{"formula": "A15 Zr₃Au", "sg": "Pm3̄n, No. 223", "xc": "r²SCAN", "rms displacement along one axis at 298 K (Zr) [Å]": 0.078, "rms displacement along one axis at 298 K (Au) [Å]": 0.077}